Computed values

With HSE06, we obtain for Ag2ZnMnO4 (P2/m) a calculated smallest valence-to-conduction band separation at the same k-point of 1.97 eV.
With HSE06, we obtain for spinel cobalt(II,III) sulfide a calculated smallest valence-to-conduction band separation at the same k-point of 2.10 eV.
Calculations on ZnAlAsSe (Pmm2) with r²SCAN+rVV10 yield a calculated smallest valence-to-conduction band separation at the same k-point of 1.53 eV.
Calculations on Tl3LaSm2Te6 (C2/m) with HSE06 (remark: 4f levels left out) yield a calculated smallest valence-to-conduction band separation at the same k-point of 1.89 eV, a calculated fundamental gap including spin–orbit effects of 0.96 eV and a calculated smallest same-k valence-to-conduction gap with SOC of 1.72 eV.